{"formula": "ScNdO₃", "sg": "Pnma, #62", "xc": "BEEF-vdW", "bulk elastic modulus [GPa]": 154}
{"formula": "rock-salt BaTe", "sg": "Fm-3m, #225", "xc": "r²SCAN", "bulk elastic modulus [GPa]": 31, "experiment": "bulk modulus = 29.4 GPa (high-pressure x-ray diffraction)"}
{"formula": "Ni₃Au₃Co", "sg": "Imm2, #44", "xc": "PET-OMat-S (machine-learned potential)", "bulk elastic modulus [GPa]": 158}
{"formula": "YGa2Bi", "sg": "P4/mmm", "xc": "r²SCAN", "bulk elastic modulus [GPa]": 62}